Computed values

- tetragonal Fe5Sn7(101) in I4mm, no. 107: r2SCAN meta-GGA meta-GGA (r2SCAN) adsorption energy for *F -1.38 eV
- Co3NiAs12 in R-3, (02-21) surface, slab: large: r2SCAN meta-GGA meta-GGA (r2SCAN) adsorption energy for *F -0.45 eV